First-principles data

Formula & Symmetry & Case & Method & Result \\
\hline
Ag2Al & P-62m, #189 & - & HSE & average DOS within approximately ±0.4 eV of the Fermi level 0.239 states/eV per atom \\
MgCdZn2S4 & P-42m, #111 & -2% (001) biaxial strain & PET-OMAD-S (machine-learned potential) & lowest zone-centre optic mode frequency (negative when imaginary) 64.94 cm⁻¹ \\
ThNBr & P4/nmm, #129 & H_i, growth conditions giving the lowest defect formation energy & r2SCAN+rVV10 with HSE06 band edges & formation energy (E_F = E_g/2) 1.30 eV \\
Ba4Y2Fe2O11 & Pmc21 & - & r2SCAN+U & stiffness matrix element C44 53.2 GPa; stiffness matrix element C55 52.8 GPa; stiffness matrix element C66 48.6 GPa \\